Simulation summary

HfAgZn2 (space group Cmcm) was studied in r2SCAN, where its unit cell volume equals 267.2 Å³ and its number of atoms in the cell equals 16.
Within HSE06, SrSbH (space group P2$_{1}$/m) is found to have a unit cell volume of 158.0 Å³ and a number of atoms in the cell of 6.